Task: estimate the r²SCAN result for MgSn(BO₃)₂ (space group R-3).
Answer: electronic permittivity by r2SCAN 3.17

Q: What does r2SCAN with HSE06 band edges give for the Ta₂AlC/6H-SiC(0001) contact (remark: this method failed its lab check)?
A: The electron barrier is 0.09 eV and the hole barrier is 2.82 eV.